Crystal & Symmetry & Method & Result \\
\hline
Ta2GaC MAX phase & P63/mmc & r²SCAN+rVV10 & cell volume V (8 atoms) 112.5 Å³; volume per atom 14.06 Å³ \\
Mg2Rh3Ge2 & R-3m & r2SCAN & cell volume V (hexagonal axes) 329.6 Å³; number of formula units Z 3 \\
V₂TaZrGe₂ & P4mm, #99 & PBEsol & cell volume V 93.69 Å³; number of formula units Z 1 \\
LaSb₂O₄Cl & P4/mmm, #123 & MACE-MPA-0 (machine-learned potential) & cell volume V (8 atoms) 136.2 Å³ \\
AlGa₆N₃As₄ & R3m, #160 & PBEsol & cell volume V (hexagonal axes) 737.0 Å³; number of formula units Z 3; volume per atom 17.55 Å³ \\
ZnHgBeS₃ & Imm2, #44 & r2SCAN & cell volume V 234.8 Å³; number of atoms in the cell 12 \\
PdNb₃ & Pm3̄n, #223 & r2SCAN & cell volume V 138.6 Å³; number of atoms in the cell 8; volume per atom 17.32 Å³ \\
CuPd₂Hf & I4/mmm, #139 & HISS & cell volume V 122.5 Å³; number of atoms in the cell 8 \\
Cd₂ZnHgTe₄ & Pmm2, #25 & PET-OMAD-S (machine-learned potential) & cell volume V 261.3 Å³; number of formula units Z 1; volume per atom 32.66 Å³ \\
D022 TaAl3 & I4/mmm & MACE-MPA-0 (machine-learned potential) & cell volume V (8 atoms) 122.3 Å³ \\
Mo3Se3I & R-3 & r2SCAN & cell volume V (hexagonal axes) 979.4 Å³; number of atoms in the cell 42 \\
Ru₂Gd₅O₁₂ & C2/m, #12 & r2SCAN & cell volume V (38 atoms) 516.4 Å³; volume per atom 13.59 Å³ \\